DFT results

r2SCAN meta-GGA gives Lu3O4F(100) surface [#15] a specific surface energy of 0.79 J m-2.
r2SCAN meta-GGA predicts that the (310) surface of Sb2(SO3)2(SO4) [C2/c] has a specific surface energy of 0.19 J m-2.
r2SCAN+rVV10 gives AgInSiSe4(112) surface [#82] a specific surface energy of 0.58 J m-2.
r2SCAN meta-GGA gives the (10-10) surface of V2GaC [P63/mmc] a specific surface energy of 2.09 J m-2.
r2SCAN meta-GGA gives In3BiTe4(100) surface [#139] (6.2 Å film) a specific surface energy of 0.18 J m-2.
r2SCAN meta-GGA predicts that BaRh2Ga2(110) surface [#70] has a specific surface energy of 1.05 J m-2.
DFT (PBEsol) gives Y12Cu5In(100) surface [#71] a specific surface energy of 1.18 J m-2.
r2SCAN meta-GGA predicts that Er3CuAu2Al3(20-21) surface [#189] has a specific surface energy of 1.44 J m-2.